DFT results

ordered In0.8Al0.2P0.8Sb0.2 in No. 160, uniaxially strained by +1% along [0001] | r2SCAN | E(ε) − E(0): 0.906 meV atom⁻¹ | uniaxial stress (tension positive): 1.116 GPa
Ca2Ru5B4 in Fmmm | r2SCAN | shear modulus μ: 61.8 GPa | elastic modulus (E): 165 GPa | Poisson's ratio σ: 0.34 | mass density: 6.87 g/cm^3 | inverse volume compressibility: 168 GPa | universal elastic anisotropy index: 0.86
phosphorus nitride imide in No. 13 | r2SCAN | VB1–VB2 splitting: 0.28 eV
ordered BaZr0.25Ti0.75O3 in No. 107, Zr 3d core level, reference: zirconium, in space group 194 | r2SCAN | binding energy EB (E_VBM = 0): 179.34 eV | ΔBE: 0.54 eV | initial-state core-level shift: -1.44 eV | core-hole screening contribution to the binding energy shift: 1.98 eV